When Ga₄TeS₃Se₂ in Cm is calculated with PET-OMat-S (machine-learned potential) (remark: doubtful: the cell and its end members may not have kept one structure), the enthalpy of mixing ΔH_mix from the I41md end members Ga₂S₂Se and Ga₂Te₂Se is 3.837 meV/atom.